First-principles data

pyrite-type platinum diphosphide, As dopant on a P site, in the growth that favours it most; r²SCAN with HSE06 band edges; formation energy (E$_{F}$ = E$_{g}$/2): 0.18 eV
monoclinic hafnium dioxide (P2$_{1}$/c), Sc-N pair (Sc$_{\mathrm{Hf}}$–N$_{\mathrm{O}}$); hybrid DFT (HSE06) (remark: N_O–Sc_Hf(+3) has rearranged away from the named sites); total magnetization for charge state q = +3: 1 Bohr magnetons
cubic SrTiO$_{3}$(100) covered by cubic GaAs(110), lattice match 3; r²SCAN+rVV10; interface separation energy: 0.676 J m⁻²; shortest interatomic distance across the interface: 1.97 Å; interfacial dipole shift: 0.356 eV
LaPtAl5 (P4/mmm); DFT (r2SCAN); La 5d electron count per atom (filled states): 2.9; occupied La 5d band center relative to the Fermi level: -2.70 eV; La 4f electron count per atom (filled states): 0.2; occupied La 4f band center relative to the Fermi level: -1.44 eV; Pt 5d electron count per atom (filled states): 9.0; occupied Pt 5d band center relative to the Fermi level: -4.94 eV
In2S5 (C2/c); r²SCAN+rVV10 shifted to the HSE06 gap; calculated energy difference ΔE (absorption onset minus band gap): 0.08 eV; E$_{onset}$ (direct absorption, α = 10/μm): 3.02 eV; α at 589 nm (direct transitions only): 1.5 per μm; photovoltaic efficiency limit of a 0.5 μm film from direct optical transitions: 21.0 %
Ru$_{3}$Os (P6$_{3}$/mmc); G₀W₀@r²SCAN; G0W0 electron lifetime at 2 eV: 5.7 fs; λ$_{IMFP}$ of electrons at an energy of 2 eV (G0W0): 2.11 nm; λ$_{IMFP}$ of electrons at an energy of 5 eV (G0W0): 1.9 nm; G0W0 quasiparticle lifetime of holes 2 eV below the Fermi level: 9.4 fs; hot-hole inelastic mean free path λ$_{h}$ at 2 eV from one-shot GW: 3.8 nm
La$_{2}$Pt (I4/mcm), on the lattice of La2Ni; DFT (r2SCAN); ρ(300 K): 94 μΩ-cm
HgZnSe$_{2}$ (Pmn2$_{1}$); r²SCAN and r²SCAN+rVV10; ε$_{s}$: 16
zinc-blende gallium(III) phosphide, Te-Si pair (Te$_{\mathrm{P}}$–Si$_{\mathrm{Ga}}$); DFT (r2SCAN); lowest energy found relative to the nearest-neighbour configuration for defects 4.52 Å apart in charge state +2: -0.24 eV
In$_{4}$Sb (P$\bar{3}$m1); DFT (PBEsol) (remark: doubtful: differences from other cells or methods may come from unequal k-meshes, smearings or other settings); mean atomic volume: 26 Å³/atom
Tl$_{2}$HgMnBr$_{6}$ (P$\bar{1}$); r²SCAN+U+rVV10; energy above hull (E$_{hull}$): 50 meV per atom; mass per unit volume: 6.20 g/cm^3; formation energy with SOC: -0.852 eV atom⁻¹
La$_{2}$GeI$_{2}$ (R$\bar{3}$m), at 300 K; r²SCAN+rVV10; median heat-carrier MFP: 32 nm; median group speed of heat-conducting phonon modes: 1.5 km/s; median τ$_{ph}$ (heat carriers): 19 ps
MgLaZn (P$\bar{6}$2m); hybrid DFT (HSE06); single-crystal elastic constant C33: 77.77 GPa; single-crystal elastic constant C44: 30.98 GPa; Voigt-Reuss-Hill Poisson ratio ν$_{VRH}$: 0.294; polycrystalline longitudinal sound velocity: 3.784 km/s; isotropic aggregate V$_{S}$: 2.044 km/s; Debye temperature from elastic constants: 230.0 K
LuAlO3 (P63/mmc); DFT (r2SCAN); average Bader charge of Lu: 2.21 e; average Bader charge of Al: 2.57 e; average Bader charge of O: -1.59 e
copper dialuminide (CuAl$_{2}$) (P2$_{1}$/m); DFT (r2SCAN); D(E) averaged from about 0.2 eV below to about 0.2 eV above E$_{F}$: 0.274 states/eV per atom; ħω_p (directional average): 7.674 eV; ρ$_{0λ}$ averaged over transport directions: 9.359 10⁻¹⁶ Ω m²
CuAs$_{4}$S$_{3}$Cl (Pbcm); r²SCAN+rVV10; Cu 3d electron count per atom (filled states): 9.7; Cu 3d-band center vs. VBM (occupied states): -1.24 eV; As 4s electron count per atom (filled states): 1.8; As 4s-band center vs. VBM (occupied states): -10.23 eV; As 4p electron count per atom (filled states): 3.0; S 3p electron count per atom (filled states): 4.4